First-principles data

CaMg9Ga3 (#12) by DFT-r2SCAN -> field gradient Vzz (Ca) -1.30 ×10²¹ V/m², field gradient's asymmetry (Ca) 0.38, quadrupole coupling size (Ca) 1.28 MHz, highest NQR line (Ca) 0.271 MHz
Ti3Pd4In2 (C2/m) by DFT-r2SCAN -> volume 16.5 Å³ per atom
ZrSi2O6 (C2/c), at 600 K by DFT-r2SCAN -> lattice thermal conductivity (a) 3.8 W/(m K), lattice thermal conductivity (b) 3.9 W/(m K), lattice thermal conductivity (c) 6.0 W/(m K)
alpha-Li2IrO3 (#12) by PBE0 -> elastic constant C33 187 GPa, elastic constant C44 45.4 GPa, elastic constant C66 60.4 GPa